DFT results

With DFT (r2SCAN), we obtain for a neutral V vacancy in V3B4 (Immm) (site 2a at 0 0 0, V-rich) a formation energy of 3.6 eV.

With PET-OMat-S (machine-learned potential), we obtain for a neutral C vacancy (site 1 of 2) in CoTa6C3S6 (C2/m, monoclinic) (32-atom cell, chemical potentials of the pure elements) a formation energy of 1.4 eV.

Calculations on a neutral Li interstitial defect in ordered In0.25Al0.75Sb (I-42m, tetragonal) (32-atom cell, chemical potentials of the pure elements) with DFT (PBEsol) yield a formation energy of 0.1 eV.

With DFT (r2SCAN), we obtain for a neutral Hf vacancy (next to 6 N) in Ti2Hf3C2N3 (R-3m, rhombohedral) (40-atom cell, chemical potentials of the pure elements) a formation energy of 2.3 eV.

With GAM, we obtain for a neutral In vacancy in InOsBa2O6 (Fm-3m, cubic) (40-atom cell, chemical potentials of the pure elements) (remark: not the ground state; doubtful: it includes the strain energy of another functional's geometry) a formation energy of 2.8 eV.

With DFT (r2SCAN), we obtain for a neutral S vacancy in In6S7 (P21/m, monoclinic) (Wyckoff 2e, x = 0.75, y = 0.25, z = 0.32, sulfur-rich growth conditions) a formation energy of 2.1 eV.

With r²SCAN+D3(BJ), we obtain for a neutral Hf vacancy (next to 2 S and 4 Se) in HfZrS2Se2 (P2/m) (24-atom cell, from the pure elements) a formation energy of 7.9 eV.

With DFT (r2SCAN), we obtain for a neutral S vacancy in CaHfS3 (Pnma) (site 8d at 0.19 0.56 0.68, S-rich) a formation energy of 4.4 eV.

With r²SCAN+D3(BJ), we obtain for a neutral O interstitial in Mo2CaO4 (Cmcm, orthorhombic) (42-atom cell, chemical potentials of the pure elements) a formation energy of -1.1 eV.

Calculations on a neutral Ca vacancy in ordered Sr0.5Ca0.5ZnSi (P-3m1, trigonal) (24-atom cell, chemical potentials of the pure elements) with r²SCAN+SOC yield a formation energy of 3.6 eV.

Calculations on a neutral Kr interstitial defect in Al3Ir2 (P-3m1, trigonal) (45-site supercell, μ_Al at the Al-rich limit) with r²SCAN+SOC yield a formation energy of 4.6 eV.

Calculations on a neutral Te vacancy (next to 2 Ge and 3 Sb) in ScGeSbTe4 (P1) (28-atom cell, from the pure elements) with DFT (LDA) (remark: doubtful: it includes the strain energy of another functional's geometry) yield a formation energy of 1.4 eV.